DFT results

orthorhombic PbSi7C2Ge6 in Imm2, no. 44, +1.6% uniaxial strain along [001], other dimensions held by r²SCAN -> mean nearest-neighbor separation 2.206 Å, min. Si–1NN distance 1.983 Å, maximum first-shell bond length around silicon 2.325 Å